DFT results

DFT-LDA gives a trigonal CdSb$_{2}$(0001) slab (No. 164) (16.4 Å thick film) a density of states within about 0.2 eV of the Fermi energy of 0.548 states/eV per atom.